Simulation summary

Within DFT-HSE06, SnCdK2S3Se (Cm) is found to have a unit cell volume (Z = 2) of 468.4 Å³ and a volume per atom of 29.28 Å³.
Within DFT-PBEsol, Al3GaSb4 (Pmm2) is found to have a unit cell volume of 222.8 Å³, a number of formula units Z of 1 and a volume per atom of 27.84 Å³.